Computed values

Formula; Space group; Theory; Volume-specific absorption cross-section σ_abs/V of a small sphere in H₂O (400–700 nm) [μm²/μm³]; Volume-specific absorption cross-section σ_abs/V of a small sphere in H₂O (700–1350 nm) [μm²/μm³]
NaCl-type PrO; -; r2SCAN meta-GGA; 85; 1.6
TaP2Se6; R3, rhombohedral; r²SCAN+rVV10; 12; 2.7
NbFe4Ir; F-43m; r2SCAN meta-GGA; 11; 3.7
Pu5Os3; I4/mcm, tetragonal; r2SCAN meta-GGA; 11; 3.6
Ra4TeI5; Immm, orthorhombic; r²SCAN+rVV10; 1.4; 8.1
BaMgAg2Zn; Imm2, orthorhombic; r2SCAN meta-GGA; 29; 3.5
TiRhIr2; P4/mmm, tetragonal; r2SCAN meta-GGA; 5.7; 3.8
Zr6NbRh2; C2/m, monoclinic; r2SCAN meta-GGA; 13; 3.9